Calculated properties

## PtPdNi2Si2 (P4mm), +1.6% uniaxial strain along [001], other dimensions held
PBEsol results
product of resistivity and electron mean free path along the c direction: 33.64 10⁻¹⁶ Ω m²
strain energy per atom: 3.752 meV per atom
σ (uniaxial, tension positive): 5.795 GPa

## PdAl4Si (R-3m)
PBEsol results
product of resistivity and electron mean free path along the c direction: 25.12 10⁻¹⁶ Ω m²

## Cu<sub>2</sub>NiPt (P4/mmm, No. 123)
vdW-DF2 results
product of resistivity and electron mean free path along the c direction: 12.05 10⁻¹⁶ Ω m²

## YScPt (P4/nmm)
PBEsol results
product of resistivity and electron mean free path along the c direction: 10.80 10⁻¹⁶ Ω m²

## HLiPt (P4/mmm, No. 123)
optB88-vdW results
product of resistivity and electron mean free path along the c direction: 15.87 10⁻¹⁶ Ω m²

## CuTiZr (P4/mmm, No. 123)
r²SCAN results
product of resistivity and electron mean free path along the c direction: 37.99 10⁻¹⁶ Ω m²